Simulation summary

TiSi₃O₈ in No. 42 was studied in MACE-MPA-0 (machine-learned potential), where its cell volume equals 941.3 Å³ and its number of formula units Z equals 4.
Ba₂Ag₂Pd₂Sb₃ in No. 119 was studied in PBEsol, where its cell volume equals 473.8 Å³ and its number of formula units Z equals 2.
Within LDA, GeSSe in No. 156 is found to have a cell volume of 60.03 Å³, a number of formula units Z of 1 and a volume per atom of 20.01 Å³.
SrPdSi₃ in No. 107 was studied in rev-vdW-DF2, where its cell volume equals 186.6 Å³ and its number of formula units Z equals 2.
In3Sn3ReSi2O9 in R3m was studied in r2SCANh, where its cell volume (hexagonal axes, 54 atoms) equals 746.8 Å³.
Lu₂AsTe in No. 160 was studied in r2SCAN+SOC, where its cell volume (hexagonal axes) equals 301.6 Å³, its number of atoms in the cell equals 12 and its volume per atom equals 25.14 Å³.
Within SCAN, VWO₅ in No. 107 is found to have a cell volume (14 atoms) of 230.5 Å³.
Within PBEsol, BaCaTi₂O₆ in No. 6 is found to have a cell volume of 121.5 Å³, a number of formula units Z of 1 and a volume per atom of 12.15 Å³.
Within PET-OMat-S (machine-learned potential), Zr₂TiNbN₄ in No. 156 is found to have a cell volume of 89.59 Å³ and a number of atoms in the cell of 8.
Mg₂AlSn in No. 139 was studied in PBEsol, where its cell volume (8 atoms) equals 166.9 Å³.
In₄AlN₅ in No. 119 was studied in HSE06, where its cell volume equals 286.2 Å³ and its number of atoms in the cell equals 20.
Ba₂PaAs₃ in No. 12 was studied in r2SCAN+rVV10, where its cell volume (Z = 4) equals 761.5 Å³.